First-principles data

According to r2SCAN, FHfN in Imma has a total magnetic moment per formula unit of 0.00 μB.

At the r2SCAN level, Ag$_2$C$_4$CdN$_4$ in P2/m shows a total magnetic moment per formula unit of 0.00 μB.